According to r2SCAN+rVV10, K6Ti2OS6 (P21/c) has a hole eff. mass (10° from [10−1]) of 38 m_0.